Simulation summary

Within r2SCAN+rVV10, BaSrCdBiAs in Cmc21 is found to have a calculated direct gap Eg,dir with spin-orbit coupling included of 0.20 eV.
Ta2Co2Ir3Rh in Fmmm was studied in DFT-HSE06, where its lowest zone-center optical phonon frequency (negative if imaginary) equals 71.37 cm^-1.
A slab model of the (100) surface of Ta4N5 (thickness ~14 Å, O replacing the outermost N atoms) was studied in DFT (LDA), where its work function equals 2.97 eV.
Within DFT-r2SCAN, BaPt4Zn9 in I4/mcm is found to have a Re(ε) at 633 nm of -13 and a dielectric loss factor ε″ at 633 nm wavelength of 14.
Rh2IrAl in I4/mmm was studied in DFT-r2SCAN, where its Rh 4d orbital occupancy per atom equals 8.3, its Rh 4d-band center vs. EF (occupied states) equals -3.21 eV, its Ir 5d orbital occupancy per atom equals 7.9, its Ir 5d-band center vs. EF (occupied states) equals -3.56 eV, its Al 3p orbital occupancy per atom equals 2.1 and its Al 3p-band center vs. EF (occupied states) equals -4.49 eV.
Ba2TaSnO6 in P4/mmm was studied in DFT-PBEsol, where its formation energy from the elements equals -2.65 eV atom⁻¹.
Within DFT-r2SCAN, Zn2Al in I4/mmm is found to have a volume-normalized absorption cross section of a small nanosphere in water (400–700 nm) of 5.7 μm²/μm³ and a volume-normalized absorption cross section of a small nanosphere in water (700–1350 nm) of 0.53 μm²/μm³.
Within r2SCAN+rVV10 with HSE06 band edges, hexagonal ZnO(0001)A deposited on rhombohedral AgScO2(0001) is found to have an Ev(ZnO) - Ev(AgScO2) of -0.294 eV and an Ec(ZnO) - Ec(AgScO2) of -1.29 eV.
non-crystalline Ta0.65N0.35 was studied in DFT-r2SCAN (remark: a learned potential made the glass; some cells are partly ordered; not converged), where its absolute thermoelectric power at 300 K equals -4.4 uV/K.
AgHg(CO3)2 in C2/c was studied in DFT-r2SCAN, where its hull distance equals 35 meV/atom, its atomisation energy per atom equals 4.50 eV atom⁻¹, its volumetric mass density equals 5.86 g/cm^3 and its heat of formation with spin-orbit effects included equals -0.933 eV atom⁻¹.
Within DFT-r2SCAN, RhPt3Zn in Cmcm is found to have a Rh 4d orbital occupancy per atom of 8.4, a Rh 4d-band center vs. EF (occupied states) of -2.55 eV, a Pt 5d orbital occupancy per atom of 9.0, a Pt 5d-band center vs. EF (occupied states) of -3.49 eV, a Zn 3d orbital occupancy per atom of 10 and a Zn 3d-band center vs. EF (occupied states) of -7.21 eV.
Ca2Mg2PuN4 in C2/m was studied in DFT-r2SCAN, where its maximum spin moment within an atomic sphere equals 3.60 Bohr magnetons.
a (010)-oriented YMg11Pd surface in C2/m (terminated by 2 Mg, with 2 Mg and 2 Mg beneath) was studied in DFT-r2SCAN, where its work function equals 3.91 eV.
FeNiPt2 in P4/mmm was studied in DFT-r2SCAN, where its formation energy from the elements equals -0.23 eV atom⁻¹.
A Cd_Na center in sodium bifluoride (NaHF2) in Pnnm (1/8 substitution) was studied in AM05, where its total spin moment per cell equals 1 Bohr magnetons and its maximum spin magnetic moment on a single atom equals 0.579 Bohr magnetons.
Ti4IrPd3 in P4/mmm was studied in DFT-r2SCAN (remark: metallic, and in good metals electrons carry most of the heat), where its B/G equals 2.61, its longitudinal sound velocity equals 5.35 km s⁻¹, its transverse wave speed cT equals 2.70 km s⁻¹, its Debye-averaged speed of sound equals 3.02 km s⁻¹, its Debye temperature θD equals 362 K and its amorphous limit of the lattice thermal conductivity equals 0.97 W/(m K).